Simulation summary

When a neutral Ag vacancy defect in CsCl-type AgY (32-atom cell) is calculated with DFT-LDA, the D(E) averaged from about 0.4 eV below to about 0.4 eV above EF is 0.906 states/eV per atom.
We ran DFT (PBEsol) on LaSn₆Y (Fm3̄m, no. 225) and found that its D(E) averaged from about 0.4 eV below to about 0.4 eV above EF is 0.555 states/eV per atom, its Γ-point frequency of the computational cell's topmost phonon branch is 158.0 cm⁻¹ and its enthalpy of mixing ΔH_mix from the Pm3̄m end members LaSn₃ and YSn₃ is 4.063 meV atom⁻¹.